DFT results

[DFT (r2SCAN)] Y3PtAl3Sn2 (space group P-62m): ratio of absorption cross-section to particle volume for a small sphere suspended in water at wavelengths of 400 to 700 nm = 11 μm²/μm³, ratio of absorption cross-section to particle volume for a small sphere suspended in water at wavelengths of 700 to 1350 nm = 4.3 μm²/μm³
[r²SCAN+rVV10] CaYbI4 (space group P2/m): in-plane effective electron mass m*_e,∥ = 0.53 m_e, electron DOS effective mass = 1.1 m_e, effective density of states in the conduction band at 300 K = 3.1e+19 cm⁻³, energy difference between the first and second conduction bands = 0.01 eV, m_h* (DOS) = 42 m_e, effective density of states for holes at T = 300 K = 6.7e+21 cm⁻³
[DFT (LDA)] NiAs-type scandium monotelluride, (11-20) plane strained biaxially by +2% (remark: without LO-TO splitting): maximum zone-center phonon frequency (no LO-TO splitting) = 228 1/cm
[r²SCAN+D4] SbAs (space group C2/m), (100) surface: surface energy per unit area = 0.21 J/m²
[DFT (r2SCAN)] HgAsP (space group P3m1): Kurtz–Perry effective second-harmonic generation coefficient d_KP = 43.8 pm/V, d_max for E(2ω) ∥ E(ω) = 68.1 pm/V, Miller coefficient = 0.022 pm/V
[DFT (r2SCAN)] tetragonal barium tungstate(1 0 1) slab, outermost layer Ba, subsurface O: outward relaxation of surface Ba atoms relative to the slab center = -0.24 Å
[hybrid DFT (HSE06)] gallium arsenide, (O(As) + Se(As)) complex: metastable charge-state transition level (+/2+) referenced to the VBM = 0.79 eV, metastable charge-state transition level (+/2+) under the CBM = 0.55 eV
[DFT (r2SCAN)] rhombohedral lanthanum tungsten nitride (remark: signs depend on the cell's orientation): piezoelectric stress coefficient e15 = -6.69 C m⁻², piezoelectric stress coefficient e22 = -1.22 C m⁻², piezoelectric stress coefficient e31 = -1.92 C m⁻², piezoelectric stress coefficient e33 = -4.44 C m⁻²
[DFT (r2SCAN)] gallium monoxide(0 0 1) slab (space group P41212), outermost layer Ga, subsurface O, from the bulk band edges: CBM depth below vacuum = 1.99 eV
[r²SCAN+rVV10] Rb2SnAs2O6 (space group P-3m1): modulus of rigidity (G) = 30 GPa, elastic modulus (E) = 78 GPa
[DFT (r2SCAN)] BaCuAuP (space group P4/nmm): elastic constant C11 = 116 GPa, elastic constant C12 = 38.3 GPa, elastic constant C13 = 44.0 GPa, elastic constant C33 = 95.3 GPa, elastic constant C44 = 15.1 GPa, elastic constant C66 = 40.3 GPa
[DFT (r2SCAN)] RuIrGe2 (space group Pmc21): PDOS(E_F) of ruthenium 4d orbitals per eV per atom of Ru = 0.49, PDOS(E_F) of iridium 5d orbitals per eV per atom of Ir = 0.36, PDOS(E_F) of germanium 4s orbitals per eV per atom of Ge = 0.022, PDOS(E_F) of germanium 4p orbitals per eV per atom of Ge = 0.13